Simulation summary

When K2CdNp3O12 (P-1) is calculated with r2SCAN+U, the net magnetization is 0.06 μ_B/atom. When cubic Co3MgC (#221) (at the lattice parameters of Co3ZnC) is calculated with r2SCAN+SOC, the net magnetization is 0.27 μ_B/atom. We ran r2SCAN on cubic BiP7 (#198) and found that its net magnetization is 0.00 μ_B/atom. When tetragonal WFeAl (#107) is calculated with r2SCAN, the net magnetization is 0.00 μ_B/atom.